DFT results

We ran r²SCAN+rVV10 on CoGa2VTe6 [No. 10] and found that its energy of formation is -0.4 eV/atom.
When YPd2Ga2 [No. 139] is calculated with r2SCAN, the energy of formation is -0.8 eV/atom.
We ran r2SCAN on Y3Ga5O12 [Ia-3d] and found that its energy of formation is -2.8 eV/atom.
When KMo2O2Cl6 [No. 12] is calculated with r²SCAN+U+rVV10, the energy of formation is -1.5 eV/atom.
We ran r2SCAN on Ni8GeSi7 [P-1] and found that its energy of formation is -0.4 eV/atom.
When WSi5C6 [No. 156] is calculated with PET-MAD-S 1.6 (machine-learned potential), the energy of formation is -0.1 eV/atom.
We ran OFR2 on Ni5Cu4Ge2Sb [No. 156] (remark: doubtful: it includes the strain energy of another functional's geometry) and found that its energy of formation is 0.0 eV/atom.
We ran PBEsol on RbNaRuF6 [P312] and found that its energy of formation is -2.3 eV/atom.